Calculated properties

At the r2SCAN+rVV10 level, L12 Ni3Ge (Pm-3m) shows a volume of the conventional unit cell of 43.64 Å³ and a number of atoms in the cell of 4.
At the PET-MAD-S 1.6 (machine-learned potential) level, Sc2HfGa (No. 123) shows a volume of the unit cell (4 atoms) of 84.12 Å³.
According to PBE+D3(BJ), NaCl-type cuprous iodide has a conventional cell volume (Z = 4) of 179.6 Å³ and a volume per atom of 22.46 Å³.
At the PET-OMat-S (machine-learned potential) level, Ba2Cu2Cr2TeS5 (No. 6) shows a unit cell volume of 267.4 Å³, a number of formula units Z of 1 and a volume per atom of 22.28 Å³.
According to r2SCAN, Ta5Ti3 (No. 229) has a cell volume (Z = 2) of 281.3 Å³.
According to r2SCAN+rVV10, Na2ZnSiS4 (No. 82) has a cell volume (Z = 2) of 345.1 Å³.
According to MACE-MPA-0 (machine-learned potential), rock-salt yttrium mononitride (No. 225) has a unit cell volume of 118.8 Å³, a number of atoms in the cell of 8 and a volume per atom of 14.85 Å³.
At the r2SCAN+U+rVV10 level, PdV2F12 (R-3) shows a unit cell volume (hexagonal axes) of 554.9 Å³, a number of formula units Z of 3 and a volume per atom of 12.33 Å³.
According to PBEsol, Nb5Te4 (No. 87) has a unit-cell volume of 383.0 Å³ and a number of formula units Z of 2.
According to LDA, Al3AsBi2 (No. 156) has a unit cell volume of 167.0 Å³ and a number of formula units Z of 1.
At the PBE level, ZnSiN2 (zinc silicon nitride) (No. 156) shows a volume of the unit cell (Z = 1) of 43.15 Å³.
At the LDA level, Li6AsSb (No. 187) shows a unit-cell volume (8 atoms) of 135.2 Å³.